Computed values

WTiC2 (space group P31m, #157) by r2SCAN -> unit cell volume (12 atoms) 135.0 Å³
rhombohedral cadmium metatitanate by BLYP -> unit cell volume (hexagonal axes) 377.9 Å³, number of atoms in the cell 30
B3PSb2 (space group P3m1, #156) by LDA -> conventional cell volume 186.1 Å³, number of atoms in the cell 12, volume per atom 15.51 Å³
Ba2SrAl2As4 (space group C2/m) by r2SCAN -> volume of the unit cell 511.4 Å³, number of atoms in the cell 18